DFT results

Task: estimate the DFT (r2SCAN) result for Rh6FeTa (space group No. 123).
Answer: cell volume (Z = 1) 111.9 Å³

Task: estimate the PET-OMAD-S (machine-learned potential) result for In2CdSiAs4 (space group No. 121).
Answer: conventional cell volume (16 atoms) 415.4 Å³ and volume per atom 25.96 Å³

Q: What does SevenNet-0 (machine-learned potential) give for Zn3MoTi2 (space group No. 123)?
A: The unit cell volume is 90.17 Å³ and the number of atoms in the cell is 6.

Task: estimate the r2SCAN+rVV10 result for tetragonal MgF2.
Answer: unit cell volume (Z = 2) 64.44 Å³

Q: What does LDA+U give for minrecordite ZnCaC2O6?
A: The cell volume V (hexagonal axes, Z = 3) is 305.5 Å³.

Q: What does DFT (r2SCAN) give for rock-salt TiN?
A: The unit cell volume is 76.21 Å³, the number of formula units Z is 4 and the volume per atom is 9.526 Å³.

Q: What does PET-OMat-S (machine-learned potential) give for InLaMg2Si (space group No. 107)?
A: The unit cell volume (Z = 2) is 241.4 Å³.

Q: What does DFT (r2SCAN) give for RbYOTe (space group Pmm2)?
A: The unit-cell volume is 134.6 Å³ and the number of atoms in the cell is 4.

Task: estimate the PET-OMat-S+D3(BJ) (machine-learned potential) result for HfZrCl4 (space group Pm).
Answer: unit-cell volume 124.7 Å³ and number of formula units Z 1

Task: estimate the DFT (PBEsol) result for Al4NiPt2Co (space group No. 65).
Answer: unit cell volume 206.3 Å³ and number of formula units Z 2

Q: What does r2SCAN+rVV10 give for PtZr2Sb4 (space group No. 63)?
A: The cell volume is 1272 Å³ and the number of formula units Z is 8.

Task: estimate the PET-OMAD-S (machine-learned potential) result for MoZr3 (space group No. 74) (remark: doubtful).
Answer: volume of the unit cell 312.2 Å³ and number of formula units Z 4